First-principles data

r²SCAN+SOC run on Ba2Pb (Pnma), electrons (remark: The undoped crystal's own electrons and holes change the coefficient by 10 μV/K or more up to 10¹⁸ per cm³ at 300 K, up to 10¹⁹ at 600 K and up to 10²⁰ at 900 K, and the second set's often at heavier doping and lower temperature too. Those values hang on the gap, and on giving electrons and holes the same relaxation time. r2SCAN usually makes a gap too narrow) finished: maximum PF/τ at 300 K with a Seebeck coefficient of at least 100 μV/K in magnitude = 2.4 ×10¹⁰ W/(m K² s), maximum PF/τ at 600 K with a Seebeck coefficient of at least 100 μV/K in magnitude = 8.9 ×10¹⁰ W/(m K² s)
r²SCAN+SOC run on triclinic ZnCaSi3O8 (P-1), n-type conduction finished: peak thermoelectric power factor per relaxation time at 300 K = 2.9 ×10¹⁰ W/(m K² s), peak thermoelectric power factor per relaxation time at 600 K = 8.1 ×10¹⁰ W/(m K² s), peak thermoelectric power factor per relaxation time at 900 K = 15 ×10¹⁰ W/(m K² s)
HSE06+SOC run on rhombohedral Bi2GeTe4 (R-3m), n-type conduction finished: peak thermoelectric power factor per relaxation time at 300 K = 2.6 ×10¹⁰ W/(m K² s), peak thermoelectric power factor per relaxation time at 600 K = 10 ×10¹⁰ W/(m K² s), peak thermoelectric power factor per relaxation time at 900 K = 30 ×10¹⁰ W/(m K² s)
r²SCAN+SOC run on tetragonal silver copper vanadium selenide AgCu2VSe4 (P-42m), n-type conduction (remark: The undoped crystal's own electrons and holes change the coefficient by 10 μV/K or more up to 10¹⁸ per cm³ at 600 K and up to 10¹⁹ at 900 K, and the second set's often at heavier doping and lower temperature too. Those values, of which some even have their sign reversed, hang on the gap, and on giving electrons and holes the same relaxation time. r2SCAN usually makes a gap too narrow. HSE06 gives these bands a gap of 1.59 eV) finished: peak thermoelectric power factor per relaxation time at 300 K = 12 ×10¹⁰ W/(m K² s), peak thermoelectric power factor per relaxation time at 600 K = 23 ×10¹⁰ W/(m K² s), peak thermoelectric power factor per relaxation time at 900 K = 28 ×10¹⁰ W/(m K² s)
r²SCAN+SOC run on tetragonal Zn2OS (I-42d), holes finished: peak thermoelectric power factor per relaxation time at 300 K = 10 ×10¹⁰ W/(m K² s), peak thermoelectric power factor per relaxation time at 600 K = 35 ×10¹⁰ W/(m K² s), peak thermoelectric power factor per relaxation time at 900 K = 59 ×10¹⁰ W/(m K² s)
r²SCAN+SOC run on trigonal calcium magnesium arsenide CaMg2As2 (P-3m1), holes finished: maximum PF/τ at 300 K with a Seebeck coefficient of at least 100 μV/K in magnitude = 4.0 ×10¹⁰ W/(m K² s), maximum PF/τ at 600 K with a Seebeck coefficient of at least 100 μV/K in magnitude = 17 ×10¹⁰ W/(m K² s)
r²SCAN+SOC run on orthorhombic calcium aluminum arsenide Ca3AlAs3 (Pnma), holes (remark: The undoped crystal's own electrons and holes change the coefficient by 10 μV/K or more up to 10¹⁸ per cm³ at 900 K, and the second set's often at heavier doping and lower temperature too. Those values hang on the gap, and on giving electrons and holes the same relaxation time. r2SCAN usually makes a gap too narrow. HSE06 gives these bands a gap of 1.26 eV) finished: peak thermoelectric power factor per relaxation time at 300 K = 3.8 ×10¹⁰ W/(m K² s), peak thermoelectric power factor per relaxation time at 600 K = 9.4 ×10¹⁰ W/(m K² s), peak thermoelectric power factor per relaxation time at 900 K = 16 ×10¹⁰ W/(m K² s)
HSE06+SOC run on LiNbO2 (P63/mmc), holes finished: peak thermoelectric power factor per relaxation time at 300 K = 4.2 ×10¹⁰ W/(m K² s), peak thermoelectric power factor per relaxation time at 600 K = 11 ×10¹⁰ W/(m K² s), peak thermoelectric power factor per relaxation time at 900 K = 21 ×10¹⁰ W/(m K² s)
r²SCAN+SOC run on defect chalcopyrite CdIn2Te4 (I-4), electrons finished: peak thermoelectric power factor per relaxation time at 300 K = 8.4 ×10¹⁰ W/(m K² s), peak thermoelectric power factor per relaxation time at 600 K = 29 ×10¹⁰ W/(m K² s), peak thermoelectric power factor per relaxation time at 900 K = 50 ×10¹⁰ W/(m K² s)
HSE06+SOC run on cubic HfP2O7 (Pa-3), n-type conduction finished: peak thermoelectric power factor per relaxation time at 300 K = 11 ×10¹⁰ W/(m K² s), peak thermoelectric power factor per relaxation time at 600 K = 22 ×10¹⁰ W/(m K² s), peak thermoelectric power factor per relaxation time at 900 K = 25 ×10¹⁰ W/(m K² s)
r²SCAN+SOC run on monoclinic Rb2Bi2Se3O9F2 (Cm), n-type conduction finished: peak thermoelectric power factor per relaxation time at 300 K = 3.8 ×10¹⁰ W/(m K² s), peak thermoelectric power factor per relaxation time at 600 K = 9.7 ×10¹⁰ W/(m K² s), peak thermoelectric power factor per relaxation time at 900 K = 14 ×10¹⁰ W/(m K² s)
HSE06+SOC run on β-SeO2, n-type conduction finished: peak thermoelectric power factor per relaxation time at 300 K = 16 ×10¹⁰ W/(m K² s), peak thermoelectric power factor per relaxation time at 600 K = 36 ×10¹⁰ W/(m K² s), peak thermoelectric power factor per relaxation time at 900 K = 48 ×10¹⁰ W/(m K² s)
HSE06+SOC run on orthorhombic Ba3GeO4 (Pmn21), n-type conduction finished: peak thermoelectric power factor per relaxation time at 300 K = 11 ×10¹⁰ W/(m K² s), peak thermoelectric power factor per relaxation time at 600 K = 26 ×10¹⁰ W/(m K² s), peak thermoelectric power factor per relaxation time at 900 K = 35 ×10¹⁰ W/(m K² s)
r²SCAN+SOC run on monoclinic ordered Mg0.5Cd0.5Te (Cm), n-type conduction finished: maximum PF/τ at 900 K with a Seebeck coefficient of at least 100 μV/K in magnitude = 8.0 ×10¹⁰ W/(m K² s)
HSE06+SOC run on chalcopyrite InLiTe2, n-type conduction finished: maximum PF/τ at 300 K with a Seebeck coefficient of at least 100 μV/K in magnitude = 2.7 ×10¹⁰ W/(m K² s), maximum PF/τ at 600 K with a Seebeck coefficient of at least 100 μV/K in magnitude = 29 ×10¹⁰ W/(m K² s)
HSE06+SOC run on cubic bismuth rhodium selenide BiRhSe (P213), holes finished: peak thermoelectric power factor per relaxation time at 300 K = 14 ×10¹⁰ W/(m K² s), peak thermoelectric power factor per relaxation time at 600 K = 41 ×10¹⁰ W/(m K² s), peak thermoelectric power factor per relaxation time at 900 K = 61 ×10¹⁰ W/(m K² s)